Simulation summary

formula	space group	method	result
Ba2YbAmO6	C2/m	DFT (r2SCAN)	NN Am–O separation 2.13 Å; NN Yb–O separation 2.21 Å; NN Ba–O separation 2.73 Å
BaAg4Sn6	P-6m2	DFT (r2SCAN)	NN Ag–Sn separation 2.88 Å; NN Ba–Sn separation 3.67 Å
Sr5InGe2	I4/mcm	DFT (r2SCAN)	dNN(Ge–Ge) 2.63 Å; NN Sr–Ge separation 3.29 Å; NN Sr–In separation 3.60 Å
CuAl2O4	P1	r2SCAN+U	NN Al–O separation 1.77 Å; NN Cu–O separation 1.85 Å
Ba2LaInSe5	Cmc21	r2SCAN+rVV10	NN In–Se separation 2.53 Å; NN La–Se separation 2.90 Å; NN Ba–Se separation 3.28 Å
C14H15N3S	P-1	r2SCAN+rVV10	NN H–N separation 1.02 Å; NN C–H separation 1.08 Å; NN C–N separation 1.29 Å; dNN(C–C) 1.37 Å; NN C–S separation 1.68 Å
ordered BaIn1.5Ga0.5	Cm	DFT (r2SCAN)	NN In–Ga separation 2.86 Å; NN Ba–In separation 3.48 Å
Ba3Sr2	P21/m	DFT (r2SCAN)	NN Ba–Sr separation 4.16 Å; dNN(Ba–Ba) 4.27 Å; dNN(Sr–Sr) 4.28 Å
CaTiIr2Ga	I-4m2	DFT (r2SCAN)	NN Ir–Ga separation 2.54 Å; NN Ti–Ir separation 2.54 Å; NN Ca–Ir separation 3.16 Å
GdAuIn	P-62m	DFT (r2SCAN)	NN Au–In separation 2.84 Å; NN Gd–Au separation 3.10 Å
SrCa2Ga2Si2	Immm	DFT (r2SCAN)	NN Ga–Si separation 2.46 Å; NN Ca–Si separation 3.12 Å; NN Sr–Ga separation 3.32 Å
Pd2AgZn5	I4/mmm	DFT (r2SCAN)	NN Pd–Zn separation 2.60 Å; NN Ag–Zn separation 2.69 Å; dNN(Zn–Zn) 2.69 Å
Ca2Pd5Zn2Ga	P4/mbm	DFT (r2SCAN)	NN Pd–Zn separation 2.50 Å; NN Pd–Ga separation 2.71 Å; NN Ca–Zn separation 2.77 Å
ordered Hg0.25Cd0.75S	Pmn21	r2SCAN+rVV10	NN Cd–S separation 2.53 Å; NN Hg–S separation 2.56 Å
Na3Y3PuSe8	R-3m	r2SCAN+rVV10	NN Pu–Se separation 2.83 Å; NN Y–Se separation 2.86 Å; NN Na–Se separation 2.99 Å
Li6HgSn	R-3m	DFT (r2SCAN)	dNN(Li–Li) 2.66 Å; NN Li–Hg separation 2.81 Å; NN Li–Sn separation 2.84 Å